DFT results

compound & space group & method & result \\
\hline
CoPd6Cu3 & P2_1/m & r2SCAN & average QTAIM charge of Co 0.54 e; average QTAIM charge of Pd -0.22 e; average QTAIM charge of Cu 0.25 e \\
CaRhSi & P21/c & r2SCAN & average QTAIM charge of Ca 1.39 e; average QTAIM charge of Rh -1.35 e; average QTAIM charge of Si -0.03 e \\